{"formula": "fourfold vacancy beside two Sc in HfO2 at Δμ(O) = −2 eV", "xc": "r2SCAN (Freysoldt)", "E_rel (first electron) [eV]": 1.06, "optical trap energy of the first electron [eV]": 2.50}